First-principles data

Q: What does r²SCAN give for tetragonal LiCuAl2Se4 (space group #82) (remark: without LO-TO splitting)?
A: The highest phonon wavenumber at q = 0 (without LO–TO splitting) is 382 cm-1.

Q: What does HSE06 + spin-orbit coupling give for n-type conduction in tetragonal VO(PO4) (space group #85)?
A: The thermopower at 600 K for a doping level of 1e+18 cm⁻³ is -783 μV/K, the thermopower at 600 K for a doping level of 1e+19 cm⁻³ is -585 μV/K, the thermopower at 600 K for a doping level of 1e+20 cm⁻³ is -387 μV/K and the thermopower at 600 K for a doping level of 1e+21 cm⁻³ is -196 μV/K.

Q: What does r²SCAN give for monoclinic Zr3ZnIn (space group #11)?
A: The electric field gradient Vzz at Zn is 3.07 ×10²¹ V/m², the η of the EFG at Zn is 0.19, the Zn quadrupolar coupling magnitude is 9.04 MHz, the position of the highest-frequency peak in the zinc NQR spectrum is 2.69 MHz, the electric field gradient Vzz at In is 8.53 ×10²¹ V/m² and the η of the EFG at In is 0.40.

Q: What does r²SCAN give for monoclinic MgTi2O5 (space group #15)?
A: The square root of the a-axis mean-square displacement of O at 298 K is 0.075 angstrom, the √⟨u_b²⟩ of O at 298 K is 0.069 angstrom and the square root of the c-axis mean-square displacement (MSD) of O at 298 K is 0.073 angstrom.

Q: What does r²SCAN give for Y3BC3 (space group Cmcm)?
A: The resistivity–mean free path product along the worst axis is 84.6 ×10⁻¹⁶ Ω m².

Q: What does vdW-DF2 give for La2Zr2O7 (space group Fd-3m)?
A: The theoretical VBM–CBM gap is 4.00 eV.

Q: What does r2SCAN+U give for Cs2CuPdO4 (space group Amm2)?
A: The average Bader volume of Cs is 37.0 Å³, the average Bader volume of Cu is 12.6 Å³, the average Bader volume of Pd is 21.0 Å³ and the average Bader volume of O is 16.0 Å³.

Q: What does r²SCAN give for Ba3IrAu (space group P21/m)?
A: The average Bader volume of Ba is 34.4 Å³, the average Bader volume of Ir is 33.0 Å³ and the average Bader volume of Au is 48.3 Å³.

Q: What does r²SCAN give for tetragonal Ca2Au4GaAl3 (space group #115)?
A: The ε′(633 nm) is -12 and the imaginary part of the relative permittivity at 633 nm is 16.

Task: estimate the GW (G₀W₀@r2SCAN) result for Mg5CdS6 (space group C2/m).
Answer: theoretical VBM–CBM gap 3.74 eV

Task: estimate the HSE06 result for trigonal BaLaPd2Ga2 (space group #164).
Answer: ΔEf -0.81 eV per atom

Q: What does r2SCAN + spin-orbit coupling give for orthorhombic LiAgMgCl4 (space group #74)?
A: The valence-band spin splitting is 0.00 meV, the valence-band linear Rashba/Dresselhaus spin-splitting coefficient is 0.00 eV Å, the conduction band spin-splitting energy is 0.00 meV and the coefficient α of the linear-in-k spin splitting in the conduction band is 0.00 eV Å.

Q: What does r2SCAN+rVV10 give for Fd-3m MgSc2S4(100) on Fm-3m BaSe(100)?
A: The work of separation W_sep is 0.451 J/m2, the minimum atom–atom distance between film and substrate is 2.57 angstrom and the interfacial dipole shift is 1.62 eV.

Q: What does r²SCAN give for hexagonal WSi2 (space group #180)?
A: The mean onsite force constant of the tungsten atoms is 332 N/m and the mean onsite force constant of the silicon atoms is 193 N/m.

Task: estimate the HSE06 + spin-orbit coupling result for electrons in 2H-WTe2 (space group P63/mmc).
Answer: thermopower at 900 K for a doping level of 1e+18 cm⁻³ -562 μV/K, thermopower at 900 K for a doping level of 1e+19 cm⁻³ -521 μV/K, thermopower at 900 K for a doping level of 1e+20 cm⁻³ -327 μV/K and thermopower at 900 K for a doping level of 1e+21 cm⁻³ -140 μV/K

Q: What does HSE06 give for the (100) tetragonal Ba8ZrTi7O24 surface (space group #107) (terminated by ZrTi7O16 over Ba8O8, from the bulk band edges)?
A: The valence band maximum below the vacuum level is 7.24 eV.